Computed values

With DFT (r2SCAN), we obtain for the niobium selenide Nb5Se4 in #87 an electron occupation of the 4d subshell per niobium atom of 4.4, an occupied Nb 4d band center relative to the Fermi level of -2.94 eV, an electron occupation of the 4p subshell per selenium atom of 4.3 and an occupied Se 4p band center relative to the Fermi level of -5.32 eV. With r2SCAN with HSE06 band edges, we obtain for Mg_Y in rubidium terbium yttrium oxide Rb2TbYO4 in #164 (Δμ at the growth limit of lowest defect ΔHf) a formation energy in the +1 charge state with the Fermi level at the valence band maximum of 1.35 eV, a formation energy in the 0 charge state with the Fermi level at the valence band maximum of 1.82 eV and a formation energy in the -1 charge state with the Fermi level at the valence band maximum of 3.16 eV. With DFT-LDA, we obtain for the Ir-Co-Rh-Al compound IrCoRhAl4 in #38 a calculated band gap Eg of 0.00 eV. Calculations on Ca4PdPt2Ag in R-3m with DFT (r2SCAN) yield a ⟨ε2^inter⟩ (800–2500 nm) of 32. Calculations on the yttrium iron iridium phosphide Y2FeIr4P3 in #115 with DFT (r2SCAN) yield a magnetic moment per atom of 0.00 Bohr magnetons per atom. With hybrid DFT (HSE06), we obtain for the Mn-Os-Ga compound MnOs6Ga in #187 (at the lattice parameters of MnNi6Ga) a calculated band gap Eg of 0.00 eV. With DFT (r2SCAN), we obtain for the scandium cobalt rhodium boride Sc2CoRh5B2 in #127 an electron occupation of the 3d subshell per scandium atom of 1.7, an occupied Sc 3d band center relative to the Fermi level of -2.91 eV, an electron occupation of the 3d subshell per cobalt atom of 7.5, an occupied Co 3d band center relative to the Fermi level of -3.07 eV, an electron occupation of the 4d subshell per rhodium atom of 8.3 and an occupied Rh 4d band center relative to the Fermi level of -3.16 eV. With r2SCAN+rVV10, we obtain for the lanthanum yttrium selenide LaYSe3 in #62 (absolute temperature 300 K) a lattice contribution to the thermal conductivity parallel to a of 2.0 W/(m K), a lattice thermal conductivity κl in the b direction of 3.3 W/(m K) and a phonon thermal conductivity parallel to c of 1.5 W/(m K). With r2SCAN+U, we obtain for CuMnVO4 in Cmcm a B/G ratio of 2.86, a longitudinal speed of sound of 6.09 km/s, a transverse elastic wave velocity vt of 2.98 km/s, a Debye sound velocity vD of 3.34 km/s, a Debye temperature TD of 440 K and a minimal lattice thermal conductivity (k_min) of 1.3 W/(m K). With DFT (r2SCAN), we obtain for BaGe(AsO4)2 in #12 (absolute temperature 600 K) a cutoff frequency for 50% of the phonon heat transport in 100 nm grains of 105 cm^-1 and a cutoff frequency for 90% of the phonon heat transport in 100 nm grains of 462 cm^-1. Calculations on the strontium zinc niobium oxide Sr2ZnNbO6 in #12 with hybrid DFT (HSE06) yield a magnitude of the largest O magnetic moment within atomic spheres of 0.16 μ_B and a magnitude of the largest Zn magnetic moment within atomic spheres of 0.13 μ_B. Calculations on Ba3Sc2Cu2O5Te2 in #139 with SevenNet-0 (machine-learned potential) yield a min. optical phonon freq. at Γ (imag. as negative) of -44.09 cm^-1. Calculations on the Sc-Ir-Ga-Sn compound Sc3IrGa3Sn2 in #189 with DFT (r2SCAN) yield a shortest Ir–Ga bond length of 2.61 angstrom, a shortest Sc–Ir bond length of 2.71 angstrom and a shortest Ga–Sn bond length of 2.78 angstrom. Calculations on conduction-band electrons in As5Te7I in #8 with r2SCAN + SOC (remark: The undoped crystal's own electrons and holes change the coefficient by 10 μV/K or more up to 10¹⁹ per cm³ at 600 K and up to 10²⁰ at 900 K, and the second set's often at heavier doping and lower temperature too. Those values hang on the gap, and on giving electrons and holes the same relaxation time. r2SCAN usually makes a gap too narrow. HSE06 gives these bands a gap of 0.57 eV) yield a thermopower S with 1e+18 carriers/cm³ at 300 K of -468 μV K⁻¹, a thermopower S with 1e+19 carriers/cm³ at 300 K of -274 μV K⁻¹, a thermopower S with 1e+20 carriers/cm³ at 300 K of -104 μV K⁻¹ and a thermopower S with 1e+21 carriers/cm³ at 300 K of -30 μV K⁻¹. Calculations on V_K⁰ (site 1 of 2) in Fischer's salt (K3CoN6O12) (44 atoms per supercell) with BEEF-vdW yield a cell spin magnetic moment of 1.001 μ_B and a max. atomic spin moment ms of 0.057 μ_B. With HSE03, we obtain for the Cu-Co-Zn-Ga compound CuCoZnGa in #216 a calculated band gap Eg of 0.00 eV. With DFT (r2SCAN), we obtain for the Sr-Ca-Pt compound SrCaPt in #62 (remark: metallic, and in good metals electrons carry most of the heat) a B/G ratio of 2.33, a longitudinal speed of sound of 3.34 km/s, a transverse elastic wave velocity vt of 1.75 km/s, a Debye sound velocity vD of 1.95 km/s, a Debye temperature TD of 191 K and a minimal lattice thermal conductivity (k_min) of 0.41 W/(m K). Calculations on HfZrV2C2N2 in #12 with PBEsol+DMFT yield a largest screened d-shell local moment in the paramagnetic phase of 1.667 μ_B, a maximum instantaneous local moment of a d shell of 2.275 μ_B and a m*/m_band of 2.185. With r2SCAN+rVV10, we obtain for the rubidium silver plutonium chloride Rb2AgPuCl6 in #87 a convex hull distance ΔE_hull of 40 meV/atom, an atomization energy per atom of 3.71 eV/atom, a density of 4.13 g/cm^3 and a formation energy with SOC of -2.056 eV/atom. Calculations on the vanadium germanide V5Ge in #65 (under 15 GPa pressure) with hybrid DFT (HSE06) (remark: without LO-TO splitting) yield a maximum zone-center phonon frequency (no LO-TO splitting) of 381 cm^-1. Calculations on conduction-band electrons in barium yttrium iridium oxide Ba3YIrO6 in #167 with r2SCAN + SOC yield a thermopower S with 1e+18 carriers/cm³ at 600 K of -717 μV K⁻¹, a thermopower S with 1e+19 carriers/cm³ at 600 K of -519 μV K⁻¹, a thermopower S with 1e+20 carriers/cm³ at 600 K of -323 μV K⁻¹ and a thermopower S with 1e+21 carriers/cm³ at 600 K of -144 μV K⁻¹. With r2SCAN+rVV10, we obtain for Ag2AlTe3 in Cc an average second-order on-site IFC of Ag atoms of 65 N/m, an average second-order on-site IFC of Al atoms of 123 N/m and an average second-order on-site IFC of Te atoms of 110 N/m. Calculations on In3GaSe4 in R3m with HSE06+D3(BJ) yield a calculated largest energy gap near the Fermi level of 0.711 eV and a calculated occupied-unoccupied gap of 0.711 eV. Calculations on Zn2GaSiAs4 in #121 with DFT (r2SCAN) yield a principal EFG component Vzz at the Zn site of -2.70 ×10²¹ V/m², an EFG asymmetry (Zn) of 0.00, a Zn NQCC (absolute value) of 7.97 MHz, a frequency of the uppermost Zn NQR line of 2.39 MHz, a principal EFG component Vzz at the Ga site of 0.40 ×10²¹ V/m² and an EFG asymmetry (Ga) of 0.00.